Computed values

We ran r²SCAN+D3(BJ) on Hf3TaS2Te3Se3 (space group Pm, No. 6) and found that its average nearest-neighbor distance around Se (CN = 3) is 2.639 Å and its average nearest-neighbor distance around Te (CN = 3) is 2.853 Å.